Calculated properties

| Formula | Space group | Theory | Result |
|---|---|---|---|
| Sr2PtSnO6 | P2_1/c | DFT (r2SCAN) | phonon contribution to the Helmholtz free energy (T = 50 K) 58 meV/atom; phonon contribution to the Helmholtz free energy (T = 100 K) 56 meV/atom; phonon contribution to the Helmholtz free energy (T = 200 K) 45 meV/atom; phonon contribution to the Helmholtz free energy (T = 298 K) 26 meV/atom; phonon contribution to the Helmholtz free energy (T = 600 K) -71 meV/atom; phonon contribution to the Helmholtz free energy (T = 1000 K) -256 meV/atom |
| Ba2PdAl3 | P6_3/mmc | DFT (r2SCAN) | elastic shear modulus 22.4 GPa; Young's modulus E 56.3 GPa; Poisson's ratio 0.26; crystal density 5.01 g/cm^3; incompressibility K 34.7 GPa; universal anisotropy index (5G_V/GR + KV/KR − 6) 0.99 |